DFT results

| crystal | space group | functional | unit-cell volume [Å³] | number of atoms in the cell | volume per atom [Å³] |
|---|---|---|---|---|---|
| EuRhPt | Imma | DFT-r2SCAN | 224.8 | 12 | 18.73 |